DFT results

Compound	Symmetry	Case	Functional	Result	experiment
BaIn2W2O8	R-3m	-	r²SCAN	calculated bandgap energy 1.48 eV	-
Co	P-3m1	-	r²SCAN	density ρ 9.11 g/cc; signed distance to the hull of all other phases (positive above) 23 meV atom⁻¹; cohesive energy per atom 4.71 eV atom⁻¹; D(EF) 0.81 per eV per atom	Co (P63/mmc): cohesive energy 4.4 eV per atom (sublimation energy); Co (hexagonal, P63/mmc): density 8.8 g/cm³ (293 K)
AgCuO2	P6_3/mmc	-	r²SCAN	magnetization M 0.00 Bohr magnetons per atom	-
ordered GaTe0.5Se0.5	P-3m1	2D form, 3-layer slab	PBE+D3(BJ)	cleaving energy 0.31 J m⁻²	-